Simulation summary

cubic NiCuSb (space group No. 216) by DFT (r2SCAN) -> energy above hull 75 meV/atom, cohesive energy 3.79 eV/atom, states at Fermi level 0.48 per eV per atom, unenhanced Sommerfeld coefficient 3.36 mJ/(mol K²), density 8.40 g/cm³, formation energy with spin-orbit coupling -0.091 eV/atom
cubic RuGe (space group No. 221) by DFT (r2SCAN) -> energy above hull 57 meV/atom, cohesive energy 5.30 eV/atom, states at Fermi level 0.18 per eV per atom, unenhanced Sommerfeld coefficient 0.86 mJ/(mol K²), density 10.58 g/cm³
orthorhombic RbCuAmS3 (space group No. 63) by r2SCAN+rVV10 -> energy above hull 0.0 meV/atom, cohesive energy 4.19 eV/atom, states at Fermi level 0.39 per eV per atom, unenhanced Sommerfeld coefficient 5.58 mJ/(mol K²), density 5.54 g/cm³, formation energy with spin-orbit coupling -1.419 eV/atom
Hf3Zr3FeSn2 (space group P-62m) by DFT (r2SCAN) -> energy above hull 92 meV/atom, cohesive energy 5.58 eV/atom, states at Fermi level 0.82 per eV per atom, unenhanced Sommerfeld coefficient 17.37 mJ/(mol K²), density 9.64 g/cm³, formation energy with spin-orbit coupling -0.317 eV/atom